YMgZnIn (F$\bar{4}$3m)
functional: r²SCAN
interband imaginary permittivity ε″ at 3 eV: 17
interband imaginary permittivity ε″ at 5 eV: 4.0

ordered Sr$_{0.5}$Ca$_{0.5}$Te (R$\bar{3}$m), n-type conduction
functional: HSE06+SOC
peak thermoelectric power factor per relaxation time at 300 K: 10 ×10¹⁰ W/(m K² s)
peak thermoelectric power factor per relaxation time at 600 K: 28 ×10¹⁰ W/(m K² s)
peak thermoelectric power factor per relaxation time at 900 K: 50 ×10¹⁰ W/(m K² s)

AgRhCl$_6$ (C2/m)
functional: r2SCAN+rVV10
cell volume per atom: 25 Å³ per atom

Na$_3$In$_3$Se$_2$S$_4$ (C2/m)
functional: r2SCAN+rVV10
remark: doubtful
direction-averaged hole mass m$_h$ (harmonic mean): 0.662 m_0

BaAu$_2$GeSe$_2$S$_2$ (C2)
functional: r2SCAN+rVV10
EFG V$_{zz}$ (Ba): -7.09 ×10²¹ V/m²
asymmetry parameter of the electric field gradient at Ba: 0.74
size of the Ba NMR quadrupolar coupling C$_Q$: 40.4 MHz
maximum barium nuclear quadrupole resonance (NQR) frequency: 22.0 MHz
EFG V$_{zz}$ (Ge): -1.18 ×10²¹ V/m²

Zr$_2$Mo$_3$Mn (R$\bar{3}$m)
functional: r²SCAN
remark: metallic, and in good metals electrons carry most of the heat
Pugh's ratio B/G: 2.58
speed of sound (longitudinal): 5.58 km s⁻¹
transverse sound velocity: 2.82 km s⁻¹
average acoustic velocity: 3.16 km s⁻¹
θ$_{Debye}$: 361 K
minimum lattice thermal conductivity: 0.92 W/m-K

BaCaMgSbAs (Cmc2$_1$), T = 300 K
functional: r2SCAN+rVV10
phonon frequency below which 50% of the heat is carried for a grain size of 100 nm: 50 cm⁻¹
phonon frequency below which 90% of the heat is carried for a grain size of 100 nm: 118 cm⁻¹

cubic sodium thiophosphate
functional: r²SCAN
longitudinal e$_{max}$: 1.16 C/m²
magnitude of the hydrostatic piezoelectric strain constant: 0.0 pC/N
piezoelectric voltage constant g$_{33}$ maximized over crystal orientation: 517 mV m/N
largest electromechanical coupling k_t²: 32.3 %
largest squared electromechanical coupling factor for thickness-shear vibration: 89.5 %

interface between Bi(0001) and tetragonal zirconia-structured HfO$_2$(101)
functional: r2SCAN+rVV10
equilibrium interface separation d$_{eq}$: 2.55 Å

zinc blende gallium phosphide (F$\bar{4}$3m), Mg–Si defect pair (Mg$_{Ga}$–Si$_{Ga}$)
functional: r²SCAN
pair binding energy (energy released on pairing) for (Mg$_{Ga}$-Si$_{Ga}$)$^{0}$ from Mg$_{Ga}^{-1}$ + Si$_{Ga}^{+1}$: 0.38 eV

α-Sr3(PO4)2 (R-3m), O vacancy, site 18h at 0.16 0.84 0.57, in the growth that favours it most
functional: r2SCAN with HSE06 band edges
remark: further charges may be stable
E$_{form}$ at the VBM (q = +2): -5.23 eV
E$_{form}$ at the VBM (q = +1): -1.75 eV
E$_{form}$ at the VBM (q = 0): 1.01 eV

Tl2Ba(SeO3)2 (R-3m)
functional: r2SCAN+SOC
energy separation of the spin-split valence bands: 0.00 meV
coefficient α of the SOC-induced valence-band spin splitting: 0.00 eV Å
conduction-band spin splitting: 0.00 meV
spin-splitting parameter α of the conduction band: 0.00 eV Å

C$_{18}$H$_{12}$N$_6$O$_4$Zn (C2)
functional: r2SCAN+rVV10
theoretical density: 1.75 g/cm³

In$_2$C (P6$_3$/mmc)
functional: r²SCAN
lowest zone-centre optic mode frequency (negative when imaginary): 39.27 cm⁻¹

ScMo2Co3Ge3 (Imm2), (031) surface, no spin
functional: r2SCAN+rVV10
remark: may be polar
surface energy: 2.5 J/m²

In$_5$P$_2$As$_2$Sb (Imm2)
functional: HSE
computed minimum direct band gap: 0.488 eV